PBEsol run on matlockite-type BaClF in P4/nmm, #129, at 1.5 GPa finished: volume change = -2.873 %